First-principles data

Task: estimate the r2SCAN+U result for BiFe2CmO6 in Pmc2_1, No. 26.
Answer: cell volume V (20 atoms) 239.0 Å³

Q: What does r²SCAN give for zinc-blende GaP in F-43m?
A: The cell volume V is 162.3 Å³, the number of formula units Z is 4 and the volume per atom is 20.28 Å³.

Q: What does rVV10 give for SiSSe in P2_1/c, No. 14?
A: The cell volume V is 304.0 Å³ and the number of formula units Z is 4.

Q: What does PET-OMAD-S (machine-learned potential) give for GaAl3As3Bi in R3m?
A: The cell volume V (hexagonal axes, 24 atoms) is 597.7 Å³.

Q: What does GGA-PBEsol give for MgAu5Hg2 in I4/mmm, No. 139?
A: The cell volume V (Z = 2) is 286.7 Å³.

Task: estimate the r2SCANh result for alpha-GeTe.
Answer: cell volume V (hexagonal axes) 168.8 Å³, number of formula units Z 3 and volume per atom 28.13 Å³

Q: What does MACE-MPA-0 (machine-learned potential) give for ZnWO4 in P2/c?
A: The cell volume V is 139.2 Å³ and the number of atoms in the cell is 12.

Q: What does LDA give for WMo2VTe8 in Pmm2, No. 25?
A: The cell volume V (12 atoms) is 279.5 Å³.

Q: What does PET-OMAD-S (machine-learned potential) give for Sn7SSe5Te in R3m, No. 160?
A: The cell volume V (hexagonal axes) is 1113 Å³ and the number of formula units Z is 3.

Task: estimate the PET-OMAD-S (machine-learned potential) result for Mg5In in P-62m.
Answer: cell volume V 133.4 Å³ and number of formula units Z 1

Q: What does HSE give for ordered Si2.5Ge1.5C in R3m, No. 160?
A: The cell volume V (hexagonal axes, 30 atoms) is 496.5 Å³.

Task: estimate the HSE06+D3 result for TiSnPtS4Se2 in Cm, No. 8.
Answer: cell volume V (Z = 2) 386.1 Å³

Q: What does GGA-PBEsol give for CdSiSb2 in I-42d?
A: The cell volume V (16 atoms) is 477.8 Å³ and the volume per atom is 29.86 Å³.

Task: estimate the r2SCAN+rVV10 result for FeRh5Ga4 in P4/mmm.
Answer: cell volume V 133.5 Å³ and number of formula units Z 1

Task: estimate the r²SCAN result for anhydrite III (CaSO4) in P6_222, No. 180.
Answer: cell volume V 265.0 Å³ and number of atoms in the cell 18

Q: What does GGA-PBEsol give for ScBiMn2O6 in R3?
A: The cell volume V (hexagonal axes, 30 atoms) is 340.6 Å³.

Q: What does GGA-PBEsol give for Na2SnGeTe4 in Fmm2, No. 42?
A: The cell volume V is 1160 Å³ and the number of atoms in the cell is 32.

Q: What does r2SCAN+D3(BJ) give for C8H10ClNO in P-1, No. 2?
A: The cell volume V (42 atoms) is 382.6 Å³ and the volume per atom is 9.110 Å³.

Task: estimate the GGA-PBEsol result for Co2Ni3Si10 in R-3m, No. 166.
Answer: cell volume V (hexagonal axes) 572.5 Å³, number of atoms in the cell 45 and volume per atom 12.72 Å³

Q: What does SevenNet-l3i5+D3(BJ) (machine-learned potential) give for ScGa2AlN4 in P-42m, No. 111?
A: The cell volume V is 95.45 Å³ and the number of formula units Z is 1.

Task: estimate the GGA-PBE result for Cs8S3 in Pm-3m.
Answer: cell volume V 595.4 Å³ and number of atoms in the cell 11

Q: What does GGA-PBEsol give for HfZrC2 in R-3m, No. 166?
A: The cell volume V (hexagonal axes) is 149.9 Å³, the number of formula units Z is 3 and the volume per atom is 12.49 Å³.

Q: What does r²SCAN give for Y4ThN5 in I4/m?
A: The cell volume V (Z = 2) is 305.0 Å³.

Q: What does optB88-vdW give for In2Ga2S3Se in R3m, No. 160?
A: The cell volume V (hexagonal axes, 24 atoms) is 616.0 Å³.